First-principles data

| Crystal | Symmetry | Method | Elastic constant (C46) [GPa] |
|---|---|---|---|
| Ga3Ir2Ca2 | #12 | r2SCAN meta-GGA | 5.2 |